Crystal & System & Functional & Remark & Metastable (6-/5-) transition level above the valence band [eV] & Metastable (6-/5-) transition level below the conduction band [eV] \\
\hline
ferroelectric orthorhombic hafnium dioxide & hydrogen-titanium pair (H_i–Ti_Hf) & HSE06 & some electrons of Ti_Hf–H_i(-6) may be the host's own; Ti_Hf–H_i(-6) may not be converged & 5.78 & 0.30 \\